First-principles data

Within r2SCAN+rVV10, Cs2CdPdCl6 (No. 139) is found to have an electron density of states mass of 1.7 m_e, an effective density of conduction states at 300 K of 5.4e+19 per cm³, a distance to the next conduction band of 3.73 eV, a hole mass of 1.3 m_e, a hole density of states mass of 1.5 m_e and an effective density of valence states at 300 K of 4.5e+19 per cm³.

Ba2AuBi (No. 225) was studied in r2SCAN+rVV10, where its electron density of states mass equals 0.87 m_e, its effective density of conduction states at 300 K equals 2e+19 per cm³, its distance to the next conduction band equals 0.72 eV, its hole mass equals 0.26 m_e, its hole density of states mass equals 1.4 m_e and its effective density of valence states at 300 K equals 4.3e+19 per cm³.

Within r²SCAN, NpZn3As3 (No. 148) is found to have an electron density of states mass of 0.86 m_e, an effective density of conduction states at 300 K of 2e+19 per cm³, a distance to the next conduction band of its spin of 0.18 eV, a distance to the conduction bottom of the other spin of 0.21 eV, a hole mass of 0.36 m_e and a hole density of states mass of 0.49 m_e.

Within r2SCAN+U, Na2LiUCl6 (R3) is found to have an electron density of states mass of 17 m_e, an effective density of conduction states at 300 K of 1.8e+21 per cm³, a distance to the next conduction band of its spin of 0.03 eV, a distance to the conduction bottom of the other spin of 0.46 eV, a hole density of states mass of 38 m_e and an effective density of valence states at 300 K of 5.9e+21 per cm³.